First-principles data

Crystal & Symmetry & Method & net spin moment [μB per atom] \\
\hline
Fe8O9(OH)6 & P1 & r2SCAN+U+rVV10 & 0.0 \\